Simulation summary

Crystal, Space group, System, Theory, Remark, Result
FeBr2·4H2O, P21/c, -, r2SCAN+U+rVV10, -, vibrational free energy (50 K) 184 meV/atom; vibrational free energy (100 K) 182 meV/atom; vibrational free energy (200 K) 171 meV/atom; vibrational free energy (298 K) 155 meV/atom; vibrational free energy (600 K) 75 meV/atom; vibrational free energy (1000 K) -73 meV/atom
MgCr2Sb2(PO4)4, P-1, -, r2SCAN+U, without LO-TO splitting, highest zone-center phonon frequency 1249 cm⁻¹
La3Rh4Sn2, C2/m, -, r²SCAN, -, field gradient Vzz (Sn) 12.5 ×10²¹ V/m²; field gradient's asymmetry (Sn) 0.22
Ag2CuAsS4, I-4, -, r2SCAN + SOC, "The undoped crystal's own electrons and holes change the coefficient by 10 μV/K or more up to 10¹⁸ per cm³ at 600 K and up to 10¹⁹ at 900 K, and the second set's often at heavier doping and lower temperature too. Those values, of which some even have their sign reversed, hang on the gap, and on giving electrons and holes the same relaxation time. r2SCAN usually makes a gap too narrow. HSE06 gives these bands a gap of 1.34 eV", undoped Seebeck coefficient with scattering by density of states (300 K) -908 μV/K; undoped Seebeck coefficient with scattering by density of states (600 K) -422 μV/K; undoped Seebeck coefficient with scattering by density of states (900 K) -268 μV/K
GdBiSn2O7, Fd-3m, random solid solution, r²SCAN, "The cell didn't keep the structure that is given, since the atoms of one kind of site moved 0.21 Å together, so its values are those of a distorted form", mean sizes of spin moments in atomic spheres (Gd) 6.85 μB
HfIrPdGa, I-4m2, -, r²SCAN, -, interband ε2 (3 eV) 18; interband ε2 (5 eV) 13
CsCu2BiCl6, R-3, at 1 GPa, LDA, -, theoretical smallest direct gap 2.040 eV
chalcopyrite silver gallium diselenide, -, "Se self-interstitial, in the growth regime where the defect forms most readily", r2SCAN with HSE06 band edges, -, formation energy with Fermi level in mid gap 1.64 eV
La3ONSe2, C2/m, holes in the valence band, r2SCAN + SOC, -, Seebeck coefficient at 900 K (doping 1e+18 per cm³) 770 μV/K; Seebeck coefficient at 900 K (doping 1e+19 per cm³) 572 μV/K; Seebeck coefficient at 900 K (doping 1e+20 per cm³) 374 μV/K; Seebeck coefficient at 900 K (doping 1e+21 per cm³) 183 μV/K
Ba2CaGaTe5, Cmc21, -, r2SCAN+rVV10, -, hole mass (along b) 0.93 m_e; hole mass (along a) 1.9 m_e; hole mass (along c) 2.2 m_e
Ga2BN2P, Imm2, -, r²SCAN, without LO-TO splitting, highest zone-center phonon frequency 812 cm⁻¹
HfS3, Cmcm, "Cl on S's site, site 4c at 0 0.72 0.25, in the growth that favours it most", r2SCAN+rVV10 with HSE06 band edges, -, formation energy with Fermi level at valence band top (charge +1) -0.10 eV; formation energy with Fermi level at valence band top (charge 0) 1.52 eV; formation energy with Fermi level at valence band top (charge -1) 2.52 eV; formation energy with Fermi level at valence band top (charge -2) 4.58 eV; formation energy with Fermi level at valence band top (charge -3) 6.00 eV